{"formula": "rhombohedral Hf₂Zr₂N₃", "sg": "R3m", "xc": "DFT-PBE", "cell volume V (hexagonal axes) [Å³]": 286.5, "number of atoms in the cell": 21, "volume per atom [Å³]": 13.64}
{"formula": "L10 NiFe", "sg": "P4/mmm", "xc": "SevenNet-0 (machine-learned potential)", "cell volume V (Z = 1) [Å³]": 22.60}
{"formula": "monoclinic Cs₃Ce₂ScTe₆", "sg": "C2/m", "xc": "r2SCAN+rVV10", "cell volume V (Z = 2) [Å³]": 957.4}
{"formula": "monoclinic Zr₄PtSi₄", "sg": "P2₁/c", "xc": "DFT-r2SCAN", "cell volume V [Å³]": 316.4, "number of atoms in the cell": 18}